Computed values

Calculations on Na2ZrTeO6 [P21/c] with HSE06 yield a calculated least direct gap of 4.68 eV.

Calculations on YZr5Ru6 [Cmmm] with r²SCAN yield an interband ε2 (3 eV) of 19 and an interband ε2 (5 eV) of 13.